{"formula": "half-Heusler ScAuSn", "sg": "F-43m", "xc": "PET-OMAD-S (machine-learned potential)", "conventional cell volume [Å³]": 264.0, "number of atoms in the cell": 12}
{"formula": "LiSrSb", "sg": "#62", "xc": "optB86b-vdW", "conventional cell volume (12 atoms) [Å³]": 322.4}
{"formula": "Hf3Ge3N8", "sg": "#166", "xc": "PBEsol", "conventional cell volume (hexagonal axes) [Å³]": 489.6, "number of formula units Z": 3, "volume per atom [Å³]": 11.66}
{"formula": "GeSiO4", "sg": "#5", "xc": "PBE", "conventional cell volume [Å³]": 386.7, "number of atoms in the cell": 24, "volume per atom [Å³]": 16.11}
{"formula": "Sc4AuCu2Zn", "sg": "R-3m", "xc": "HSE06", "conventional cell volume (hexagonal axes, 24 atoms) [Å³]": 440.5}
{"formula": "CeFe2Al3", "sg": "#191", "xc": "LDA", "remark": "not the ground state; doubtful", "conventional cell volume (6 atoms) [Å³]": 91.35}
{"formula": "hexagonal graphite (C)", "xc": "revPBE+D3", "conventional cell volume [Å³]": 33.92, "number of atoms in the cell": 4}
{"formula": "SnSiO4", "sg": "#4", "xc": "MACE-MPA-0 (machine-learned potential)", "conventional cell volume [Å³]": 188.8, "number of formula units Z": 2}
{"formula": "CsBi2F7", "sg": "#65", "xc": "PBEsol", "conventional cell volume [Å³]": 390.6, "number of atoms in the cell": 20}
{"formula": "Pb3Sc4O9", "sg": "#148", "xc": "r2SCAN", "conventional cell volume (hexagonal axes, Z = 3) [Å³]": 665.1}
{"formula": "YTiB4", "sg": "#65", "xc": "r2SCAN", "conventional cell volume (Z = 4) [Å³]": 254.4, "volume per atom [Å³]": 10.60}
{"formula": "HP-LaPtSn", "xc": "PBE", "conventional cell volume [Å³]": 218.0, "number of formula units Z": 3}
{"formula": "BaY2S2", "sg": "#139", "xc": "PBEsol", "conventional cell volume [Å³]": 278.0, "number of atoms in the cell": 10}
{"formula": "BaCaZnTe3", "sg": "#63", "xc": "r²SCAN+rVV10", "conventional cell volume (Z = 4) [Å³]": 787.9, "volume per atom [Å³]": 32.83}
{"formula": "PbO", "sg": "#194", "xc": "PBEsol", "conventional cell volume [Å³]": 68.17, "number of atoms in the cell": 4, "volume per atom [Å³]": 17.04}
{"formula": "BPF6", "sg": "#1", "xc": "r²SCAN+rVV10", "conventional cell volume (80 atoms) [Å³]": 1122, "volume per atom [Å³]": 14.03}
{"formula": "In2MoO6", "sg": "#150", "xc": "r²SCAN+rVV10", "conventional cell volume (Z = 3) [Å³]": 326.4}
{"formula": "PbSWO6", "sg": "#143", "xc": "HSE06", "conventional cell volume (Z = 1) [Å³]": 136.7}
{"formula": "RbTaO3", "sg": "Pm-3m", "xc": "r2SCAN", "conventional cell volume [Å³]": 65.60, "number of formula units Z": 1, "volume per atom [Å³]": 13.12}
{"formula": "MgHgO2", "sg": "#59", "xc": "PBEsol", "conventional cell volume [Å³]": 97.67, "number of atoms in the cell": 8}
{"formula": "CoNi2Si6", "sg": "#71", "xc": "PBE", "conventional cell volume (Z = 2) [Å³]": 236.0}
{"formula": "PdNb2Se6", "sg": "#12", "xc": "r²SCAN+rVV10", "conventional cell volume (18 atoms) [Å³]": 399.8, "volume per atom [Å³]": 22.21}
{"formula": "LiHg2GaTe4", "sg": "#121", "xc": "PET-OMat-S (machine-learned potential)", "conventional cell volume [Å³]": 540.4, "number of formula units Z": 2}
{"formula": "Cd6SSe5", "sg": "#146", "xc": "r²SCAN+D3(BJ)", "conventional cell volume (hexagonal axes) [Å³]": 1001, "number of formula units Z": 3}